With r2SCAN+U+rVV10, we obtain for tetragonal Cs2MnBrCl4 (space group P4/mmm, no. 123) a unit cell volume of 272.6 Å³ and a number of formula units Z of 1.
With r²SCAN, we obtain for rhombohedral Rb3ZnSbSe (space group R3m, no. 160) a unit cell volume (hexagonal axes, Z = 3) of 777.8 Å³.